Computed values

Ba2Cu3O5 [Cmmm]
functional: r2SCAN+U with independent particles and r2SCAN+U's gap, where absorption reaches 1 per μm
remark: by direct transitions alone, 0.35 eV above the indirect gap
photon energy at which the absorption coefficient reaches 1 μm⁻¹: 1.44 eV

Sc2AlGaN4 [Pm], at 10 GPa
functional: SCAN+rVV10
reciprocal of the direction-averaged inverse hole effective mass: 0.436 m₀